Computed values

Calculations on Ga4Zr8B3C (R-3m) with HSE06 (remark: doubtful: it includes the strain energy of another functional's geometry) yield an excess enthalpy over a mechanical mixture of R-3m Zr2GaC and R-3m Zr2GaB of 0.225 meV/atom.